Calculated properties

Ca2 Cd1 Si2 Zn1 (#12) / r²SCAN+D4 (remark: doubtful: the cell and its end members may not have kept one structure) / energy of mixing from CaZnSi and CaCdSi in the P63/mmc structure 8.614 meV/atom